Calculated properties

Within derived from HSE06, and from the study of self-trapping (r2SCAN+rVV10, with the carrier's self-interaction removed), with any spin-orbit correction, MgO (space group F-43m) is found to have a calculated band gap, with any spin-orbit shift, less the depth of the self-trapped hole's level of 3.74 eV.
K2ZnGeO4 (space group Pca21) was studied in derived from HSE06, and from the study of self-trapping (r2SCAN, with the carrier's self-interaction removed), with any spin-orbit correction, where its calculated band gap, with any spin-orbit shift, less the depth of the self-trapped hole's level equals 3.40 eV.
Rb6K2Na3InAl4F24 (space group R3m) was studied in derived from HSE06, and from the study of self-trapping (r2SCAN, with the carrier's self-interaction removed), with any spin-orbit correction, where its calculated band gap, with any spin-orbit shift, less the depth of the self-trapped hole's level equals 2.03 eV.